{"compound": "trigonal Te(10-10) grown on rhombohedral InGaZnO₄(11-20)", "method": "r²SCAN+rVV10 with HSE06 band edges", "Ev(Te) - Ev(InGaZnO₄) [eV]": 2.15, "Ec(Te) - Ec(InGaZnO₄) [eV]": -0.42}
{"compound": "B1 YN", "system": "conduction-band electrons", "method": "r²SCAN + spin-orbit coupling", "remark": "The undoped crystal's own electrons and holes change the coefficient by 10 μV/K or more up to 10¹⁸ per cm³ at 600 K and up to 10¹⁹ at 900 K, and the second set's often at heavier doping and lower temperature too. Those values hang on the gap, and on giving electrons and holes the same relaxation time. r2SCAN usually makes a gap too narrow. HSE06 gives these bands a gap of 1.07 eV", "peak τ-scaled power factor σS²/τ at 300 K [×10¹⁰ W/(m K² s)]": 9.3, "peak τ-scaled power factor σS²/τ at 600 K [×10¹⁰ W/(m K² s)]": 25, "peak τ-scaled power factor σS²/τ at 900 K [×10¹⁰ W/(m K² s)]": 45}
{"compound": "B2 ScRu", "method": "rev-vdW-DF2", "a-axis length [Å]": 3.186, "measured": "a = 3.203 Å (CsCl type)"}
{"compound": "Y₂Au₂Bi", "space_group": "P4/mbm, tetragonal", "method": "r²SCAN+rVV10", "C_abs/V of a small sphere in water (400–700 nm) [μm²/μm³]": 18, "C_abs/V of a small sphere in water (700–1350 nm) [μm²/μm³]": 4.3}